* NbNiB (niobium nickel boride) in No. 62: a learned potential, quasi-harmonic to first order, at constant pressure, on a structure that the potential relaxed and DFT didn't constant-pressure heat capacity at 300 K from a machine-learning potential 61.5 J/(mol K)
* LiSmHoAl in F-43m: PBEsol, quasi-harmonic to first order, at constant pressure PBEsol specific heat at constant pressure at 300 K 96.8 J/(mol K)
* Mn2S3O12 in No. 19: a learned potential, quasi-harmonic to first order, at constant pressure, on a structure that the potential relaxed and DFT didn't constant-pressure heat capacity at 300 K from a machine-learning potential 269 J/(mol K)
* Ti2Fe in I4/mcm: DFT (PBEsol) lowest optical-branch frequency at the BZ center (negative for an imaginary mode) 133.6 1/cm, orientation-averaged linear thermal expansion coefficient αL(300 K) 7.357 10⁻⁶/K, heat-capacity-weighted average of the mode Grüneisen parameters at 300 K 1.249, isobaric heat capacity at 300 K 72.48 J/(mol K), entropy S at T = 298.15 K 91.53 J/(mol K)
* BaBe2N2 (barium beryllium nitride) in No. 140: PBEsol, harmonic top-to-bottom frequency ratio of the lowest-lying gap in the PBEsol phonon spectrum (1 when there is no gap) 1.03, E_ZPE from PBEsol phonons 88.7 meV/atom, S_vib (298 K, PBEsol) 86.0 J/(mol K)
* Li4CaSeS2 in R-3m: a learned potential, harmonic, on a structure that the potential relaxed and DFT didn't ω_upper/ω_lower of the lowest phonon gap (MLIP, 1 if none) 1, zero-point energy from a machine-learned potential 49.2 meV/atom, harmonic lattice entropy at 298 K from ML force field phonons 184.8 J/(mol K)
* MgCdSe2 in R3m: DFT (PBEsol) lowest optical-branch frequency at the BZ center (negative for an imaginary mode) 42.38 1/cm, orientation-averaged linear thermal expansion coefficient αL(300 K) 4.505 10⁻⁶/K, heat-capacity-weighted average of the mode Grüneisen parameters at 300 K 0.468, isobaric heat capacity at 300 K 94.36 J/(mol K), entropy S at T = 298.15 K 151.28 J/(mol K)
* LaOsPO in No. 129: PBEsol, quasi-harmonic to first order, at constant pressure PBEsol specific heat at constant pressure at 300 K 88.0 J/(mol K)